First-principles data

r²SCAN+SOC gives electron transport in LaCuSe₂ [No. 14] a maximum PF/τ at 300 K of 5.5 ×10¹⁰ W/(m K² s), a maximum PF/τ at 600 K of 16 ×10¹⁰ W/(m K² s) and a maximum PF/τ at 900 K of 25 ×10¹⁰ W/(m K² s). DFT (r2SCAN) gives W2IrPt [I4/mmm] a mass per unit volume of 20.82 g/cm3, a mean NN distance of 2.733 Å, a unit-cell edge length a of 3.865 Å, a c of 8.059 Å and a shortest distance between tungsten and a neighbouring atom of 2.733 Å. DFT (r2SCAN) gives NdNi4Cd [F-43m] a local magnetic moment on Nd excluding 4f moments of -0.05 Bohr magnetons and a local magnetic moment on Ni excluding 4f moments of 0.24 Bohr magnetons. DFT (r2SCAN) gives Y₂ZnSe [No. 166] a reflectance at a wavelength of 450 nm of 33 %, a reflectance at a wavelength of 550 nm of 41 %, a reflectance at a wavelength of 633 nm of 48 % and a reflectance at a wavelength of 650 nm of 48 %. hybrid DFT (HSE06) gives Ni substituting for Pd in B2 PdAl [Pm-3m] (1 in 16) a density of states within about 0.4 eV of the Fermi energy of 0.283 states/eV per atom. DFT (r2SCAN) gives the (210) surface of zinc(II) selenide [No. 225] (top layer ZnSe, then ZnSe) a work function of 5.3 eV. Experimentally, ZnSe (F-43m) has a work function of 4.84 eV. r²SCAN+rVV10 predicts that Rb₃Ce₃NpS₈ [No. 166] has a Rb 4p orbital occupancy per atom of 6.0, a normalized first moment of the occupied Rb 4p projected density of states about the VBM of -11.67 eV, a Ce 5d orbital occupancy per atom of 1.7, a Ce 4f orbital occupancy per atom of 1.2, a normalized first moment of the occupied Ce 4f projected density of states about the VBM of -0.35 eV and a Np 6d orbital occupancy per atom of 2.2. DFT (PBEsol) predicts that La₄FeSb₂Se₁₀ [No. 57] has a spin moment per Fe atom of 2.94 Bohr magnetons. DFT (r2SCAN) gives Ti₂RhPtCu₂Al₂ [No. 115] a shortest Cu–Al bond length of 2.62 Å, a shortest Rh–Al bond length of 2.62 Å, a shortest Ti–Cu bond length of 2.62 Å, a shortest Ti–Rh bond length of 2.62 Å and a shortest Pt–Al bond length of 2.64 Å. DFT (r2SCAN) predicts that Zn₂HfGeO₆ [No. 33] has a mass per unit volume of 7.17 g/cm3, a ΔE vs. competing phases of 94 meV/atom and an E_coh of 5.30 eV/atom. DFT (r2SCAN) gives the (210) surface of WNiB [No. 62] (spin-unpolarized) a surface formation energy of 3.0 J/m². hybrid DFT (HSE06) predicts that Ba₃Al₂F₁₂ [No. 58] has an electronic dielectric constant of 2.22, a refractive index of 1.49, a linear birefringence of 0.003, a below-gap reflectance of 0.039 and a clamped-ion polarisability of 16.5 Å³ per formula unit. DFT (r2SCAN) predicts that Pt on Si's site next to interstitial C in diamond cubic Si [Fd-3m] (remark: Pt_Si–C_i(0) can rearrange into a lower defect; the host may rearrange around Pt_Si–C_i(0); Pt_Si–C_i can rearrange into a lower defect) has a (+/0) charge transition level above the VBM of 0.12 eV and a (0/-) charge transition level above the VBM of 0.55 eV. DFT (r2SCAN) predicts that AgIrSbO₆ [No. 163] has an oxygen electric field gradient (V_zz) of -8.44 ×10²¹ V/m², an asymmetry parameter of the electric field gradient at O of 0.54, an unsigned quadrupole coupling constant (QCC) of O of 5.23 MHz and a highest-frequency O NQR line of 1.49 MHz. r²SCAN with HSE06 band edges predicts that a lithium atom occupying a beryllium lattice site (Li(Be)) in Cd₂BeO₃ [No. 36] (optimal growth conditions for forming the defect) has a defect formation energy ΔH_D,q (q = +1, E_F = E_V) of 1.31 eV, a defect formation energy ΔH_D,q (q = 0, E_F = E_V) of 1.80 eV and a defect formation energy ΔH_D,q (q = -1, E_F = E_V) of 2.50 eV. DFT (PBEsol) gives a tin atom occupying an aluminum lattice site (Sn(Al)) (site 1 of 5) in ordered W₀.₅Mo₀.₅Al₅ [No. 149] (1 of 30 replaced) a density of states within about 0.4 eV of the Fermi energy of 0.209 states/eV per atom. r²SCAN+rVV10 predicts that HfSnO3 [R-3] (at 600 K) has a median phonon mean free path for heat conduction of 63 nm, a median v_g (heat carriers) of 2.8 km/s and a median heat-carrier lifetime of 28 ps. r²SCAN+SOC predicts that hole transport in lead zirconium oxide [No. 99] has a 600 K Seebeck coefficient when doped to 1e+18 carriers per cubic centimeter of 604 μV K⁻¹, a 600 K Seebeck coefficient when doped to 1e+19 carriers per cubic centimeter of 406 μV K⁻¹, a 600 K Seebeck coefficient when doped to 1e+20 carriers per cubic centimeter of 217 μV K⁻¹ and a 600 K Seebeck coefficient when doped to 1e+21 carriers per cubic centimeter of 95 μV K⁻¹. DFT (r2SCAN) predicts that Sc₂Hf₂Ag [No. 139] has an ε_2^inter(0.5 eV) of 74, an ε_2^inter(0.75 eV) of 56, an ε_2^inter(1 eV) of 36, an ε_2^inter(1.25 eV) of 30, an ε_2^inter(1.5 eV) of 25 and an ε_2^inter(2 eV) of 15. r²SCAN+rVV10 gives NpOBr4 [I4/m] a mean atomic volume of 30 Å³/atom. DFT (r2SCAN) gives ScCoNiGa [No. 216] an ε_2^inter(0.5 eV) of 17, an ε_2^inter(0.75 eV) of 29, an ε_2^inter(1 eV) of 29, an ε_2^inter(1.25 eV) of 33, an ε_2^inter(1.5 eV) of 23 and an ε_2^inter(2 eV) of 18. r²SCAN+SOC predicts that electron transport in rubidium hexaiodoplatinate(IV) [No. 225] (remark: The undoped crystal's own electrons and holes change the coefficient by 10 μV/K or more up to 10¹⁹ per cm³ at 600 K and up to 10¹⁹ at 900 K, and the second set's often at heavier doping and lower temperature too. Those values hang on the gap, and on giving electrons and holes the same relaxation time. r2SCAN usually makes a gap too narrow. HSE06 gives these bands a gap of 0.91 eV) has a 600 K Seebeck coefficient when doped to 1e+18 carriers per cubic centimeter of -279 μV K⁻¹, a 600 K Seebeck coefficient when doped to 1e+19 carriers per cubic centimeter of -334 μV K⁻¹, a 600 K Seebeck coefficient when doped to 1e+20 carriers per cubic centimeter of -167 μV K⁻¹ and a 600 K Seebeck coefficient when doped to 1e+21 carriers per cubic centimeter of -44 μV K⁻¹. DFT (r2SCAN) predicts that Sr₂SiO₃Cl₂ [No. 87] has an isochoric specific heat capacity (298 K) of 0.494 kJ/(kg K). r²SCAN+U shifted to the HSE06 gap gives Ca₂CeWO₆ [No. 148] a computed absorption onset energy minus bandgap of 0.59 eV, a lowest photon energy with direct absorption coefficient α_dir ≥ 10 μm⁻¹ of 2.52 eV, an absorption coefficient at 589 nm from direct transitions of 1.6 per μm and a η_max of an ideal 0.5 μm thick solar cell (direct transitions only) of 9.5 %. DFT (r2SCAN) gives TlCuO [No. 119] a mean atoms-in-molecules (AIM) basin volume for Tl of 28.1 Å3, a mean atoms-in-molecules (AIM) basin volume for Cu of 16.1 Å3 and a mean atoms-in-molecules (AIM) basin volume for O of 12.8 Å3. DFT (PBEsol) gives Ir₃Fe₃Pd [No. 63] (under 3 GPa) a net spin moment of 0.0 μB/atom. hybrid DFT (HSE06) gives RaCrS₂ [No. 129] (FM ordering) (remark: doubtful) a computed bandgap energy of 1.0 eV. hybrid DFT (HSE06) gives Te on Br's site in Nb3SBr7 [P3m1] (site 3d at 0.83 0.17 0.73) a (0/-) charge transition level above the VBM of 1.01 eV and a (0/-) charge transition level below the CBM of 0.60 eV. TM gives NiPdGe2O8 [Imm2] (remark: doubtful: the average over energy may be far from the value at the Fermi level itself, and can even change the other way) a density of states within about 0.4 eV of the Fermi energy of 0.250 states/eV per atom. DFT (r2SCAN) gives ZrNi4Ag [F-43m] (remark: metallic, and in good metals electrons carry most of the heat) an electronic thermal conductivity from the Wiedemann–Franz law at 300 K of 59 W/m·K, a B/G ratio of 2.08, a speed of sound (longitudinal) of 5.80 km/s, a shear sound velocity of 3.14 km/s, a mean sound speed of 3.50 km/s, a Debye temperature (Θ_D) of 443 K and an amorphous limit of the lattice thermal conductivity of 1.2 W/m·K. PBEsol+SOC gives Y2Ir2Cu [Immm] an energy of the highest-frequency phonon mode of 29 meV. DFT (r2SCAN) gives Ti5Fe4Pt [P4/mmm] a reflectance at a wavelength of 450 nm of 46 %, a reflectance at a wavelength of 550 nm of 47 %, a reflectance at a wavelength of 633 nm of 51 % and a reflectance at a wavelength of 650 nm of 52 %.